First-principles data

Hf2Ti3N5 (C2/m) | r2SCAN meta-GGA | unit-cell volume 208.5 Å³ | number of formula units Z 2
B1 hafnium(III) nitride | r2SCAN+rVV10 | unit-cell volume (Z = 4) 92.00 Å³
In4AlPAs4 (Cm) | DFT (PBE) | volume of the unit cell (20 atoms) 555.3 Å³ | volume per atom 27.77 Å³
Li5AuO4 (I-4) | r2SCAN meta-GGA | cell volume V 192.8 Å³ | number of formula units Z 2 | volume per atom 9.640 Å³
Nb2In7N (P-3m1) | r2SCAN meta-GGA | unit cell volume (Z = 1) 218.2 Å³
Rb2TiIrO6 (Cmc21) | r2SCAN meta-GGA | cell volume V (Z = 4) 554.4 Å³ | volume per atom 13.86 Å³
Hf4TlSn2 (Cmmm) | PET-OMat-S (machine-learned potential) | conventional cell volume (14 atoms) 313.1 Å³
Ba6PdCu (P-31c) | r2SCAN meta-GGA | unit-cell volume 828.6 Å³ | number of atoms in the cell 16